Computed values

compound  symmetry  case  theory  result
Fm-3m Al(100) on Fm-3m CaS(100), fit 2  -  -  r²SCAN+rVV10  shortest distance across the interface 2.55 Å; interface dipole 1.28 eV
Ga5AlN2P4  P3m1  +1.6% biaxial strain in the (11-20) plane  PET-OMat-S+D3(BJ) (machine-learned potential)  lowest zone-center optical phonon frequency (negative if imaginary) 48.89 1/cm
tetragonal GaCuGeTe₄  I4̄  -  r²SCAN+rVV10  average on-site force constant of Cu 67 N/m; average on-site force constant of Ga 124 N/m; average on-site force constant of Ge 158 N/m; average on-site force constant of Te 112 N/m
orthorhombic Al₃Cu₄Mg₂  Cmce  -  r2SCAN  average volume per atom 15.0 A^3/atom
hexagonal Al₃PtY₁₀  P6₃/mmc  -  r2SCAN  Al local moment 0.03 Bohr magnetons
rhombohedral SnAu₃Sc₄  R3̄m  -  r2SCAN  shear modulus of elasticity 26.5 GPa; Young's modulus (Y) 72.1 GPa; Poisson's ratio ν 0.36; density 9.05 g cm⁻³; bulk modulus under hydrostatic loading 82.9 GPa; A^U 2.2
TaZn2Al  P4/mmm  -  r²SCAN+SOC  computed bandgap energy 0.00 eV
monoclinic TiUBa₂S₆  C2/m  -  r²SCAN+rVV10  mean Bader basin volume V_Bader of Ba 26.8 Å3; mean Bader basin volume V_Bader of U 18.0 Å3; mean Bader basin volume V_Bader of Ti 9.2 Å3; mean Bader basin volume V_Bader of S 27.7 Å3
orthorhombic CdTl₂GeO₄  Pmn2₁  -  r²SCAN+rVV10  intralayer electron effective mass 0.42 m₀; m*_DOS (electrons) 0.80 m₀; Nc at 300 K 1.8e+19 cm^-3; energy offset of the second conduction band from the first 0.37 eV; mh 0.88 m₀; in-plane hole effective mass m*h,∥ 0.64 m₀
tetragonal Ge₂Sn  P4/nmm  using the Ni₂Sn cell parameters  vdW-DF-cx  density of states within about 0.2 eV of the Fermi energy 0.377 states/eV per atom
tetragonal SrB₂C₂  I4/mcm  calculated at 600 K  r2SCAN  median heat-carrier MFP 11 nm; median vg (heat carriers) 6.6 km s⁻¹; median heat-carrier lifetime 1.5 ps
monoclinic C₆H₂CdN₂O₄  P2₁/c  -  r²SCAN+rVV10  average net Bader charge per Cd atom 1.41 e; average net Bader charge per C atom 0.97 e; average net Bader charge per O atom -1.24 e; average net Bader charge per N atom -1.28 e; average net Bader charge per H atom 0.13 e
orthorhombic Sn₂InK₂Cl₇  Imm2  -  r²SCAN+rVV10  m*_DOS (electrons) 1.3 m₀; Nc at 300 K 3.9e+19 cm^-3; energy offset of the second conduction band from the first 0.26 eV; mh 0.55 m₀; hole DOS mass mdh 1.3 m₀; NV (300 K) 3.9e+19 cm^-3
tetragonal SnIn₂F₄  I4/mmm  -  HLE17  E_onset (α = 10 μm⁻¹) 2.940 eV; reflectivity R(λ = 589 nm) 16.48 %; index of refraction at 589 nm 2.367; 589 nm extinction coefficient 0.000; index of refraction at 193 nm 1.210; 193 nm extinction coefficient 0.807
SrSnSiO5  C2/c  holes  r²SCAN+SOC  S at carrier concentration 1e+18 cm⁻³ and T = 900 K 781 μV K⁻¹; S at carrier concentration 1e+19 cm⁻³ and T = 900 K 582 μV K⁻¹; S at carrier concentration 1e+20 cm⁻³ and T = 900 K 384 μV K⁻¹; S at carrier concentration 1e+21 cm⁻³ and T = 900 K 185 μV K⁻¹
orthorhombic Tl₃PdRh₂Y₂Gd  Amm2  -  r2SCAN  N_5d(EF) of Gd in states/(eV·Gd atom) 0.65; N_4f(EF) of Gd in states/(eV·Gd atom) 0.044; N_4d(EF) of Y in states/(eV·Y atom) 0.63; N_4d(EF) of Rh in states/(eV·Rh atom) 0.41; N_4d(EF) of Pd in states/(eV·Pd atom) 0.20; N_6s(EF) of Tl in states/(eV·Tl atom) 0.029
rhombohedral ReTi₂N  R3̄m  -  r2SCAN  ΔHf -1.09 eV per atom
rhombohedral Cu₃CeRb₂F₁₂  R3̄m  -  r²SCAN+U  ΔHf -2.72 eV per atom
monoclinic Zr₂Se₃  C2/m  (001) slab  r2SCAN  E_surf 0.56 J m⁻²
tetragonal V₂Ta₃  I4/mmm  -  PET-OMat-S (machine-learned potential)  lowest zone-center optical phonon frequency (negative if imaginary) 56.41 1/cm
cubic LiSb₂  Fm3̄m  -  G0W0@r²SCAN  hot-electron lifetime at 2 eV (G0W0) 7.2 fs; inelastic mean free path (IMFP) of 2 eV electrons from G₀W₀ 9.8 nm; inelastic mean free path (IMFP) of 5 eV electrons from G₀W₀ 2.9 nm; G0W0 quasiparticle lifetime of holes 2 eV below the Fermi level 7.5 fs; G0W0 hole inelastic mean free path at 2 eV 10.0 nm
CsTlBeF4  P21/m  -  r2SCAN  effective mass of electrons along the crystallographic b axis 0.44 m₀; electron effective mass at 3° from the a axis 0.57 m₀; electron effective mass at 3° from the normal to the ab plane 3.8 m₀
triclinic C₉H₁₆B₉CoP₂  P1̄  -  r²SCAN+rVV10  mean Bader basin volume V_Bader of Co 9.2 Å3; mean Bader basin volume V_Bader of B 6.4 Å3; mean Bader basin volume V_Bader of C 10.6 Å3; mean Bader basin volume V_Bader of P 22.8 Å3; mean Bader basin volume V_Bader of H 9.1 Å3
CaZr2Ir2  I4/mmm  +1.5% biaxial strain in the (001) plane  PET-OMAD-S (machine-learned potential)  average volume per atom 22.1 A^3/atom